Computed values

DFT-r2SCAN predicts that YSc3O6 in R-3, #148 has a unit-cell volume (hexagonal axes, Z = 3) of 394.4 Å³ and a volume per atom of 13.15 Å³. r2SCAN+rVV10 predicts that HfTeSe4 in P2/m, #10 has a unit cell volume (Z = 1) of 160.9 Å³ and a volume per atom of 26.81 Å³. r2SCAN+rVV10 predicts that TaCd7Zn8Sn16Sb32 in P-4 has a volume of the conventional unit cell (64 atoms) of 2095 Å³ and a volume per atom of 32.73 Å³. GAM predicts that ordered YSe0.5S0.5 in R3m, #160 has a unit cell volume (hexagonal axes, 12 atoms) of 280.7 Å³. DFT-HSE06 gives CaAlGa3O7 in P1, #1 a cell volume V (24 atoms) of 319.2 Å³. DFT-r2SCAN predicts that EuPd2Al3 in P6/mmm has a unit cell volume of 329.0 Å³, a number of formula units Z of 3 and a volume per atom of 18.28 Å³. DFT-PBEsol predicts that calcium fluorotitanate (CaTiF6) in Fm-3m, #225 has a unit cell volume of 556.7 Å³, a number of formula units Z of 4 and a volume per atom of 17.40 Å³. DFT-r2SCAN gives CsTaAs2 in I-42d, #122 a volume of the conventional unit cell (16 atoms) of 609.6 Å³ and a volume per atom of 38.10 Å³. DFT-r2SCAN predicts that PtAlO4 in I4_1md, #109 has a cell volume (Z = 4) of 236.6 Å³ and a volume per atom of 9.860 Å³. DFT-r2SCAN gives Pt6CuSb in Fm-3m a unit cell volume of 495.8 Å³ and a number of formula units Z of 4. DFT-r2SCAN gives NaTi2Ge2NOF18 in P21 a unit cell volume (Z = 2) of 682.0 Å³. PET-OMAD-S (machine-learned potential) gives MgSb2 in Cmce, #64 a cell volume of 1001 Å³ and a number of formula units Z of 12.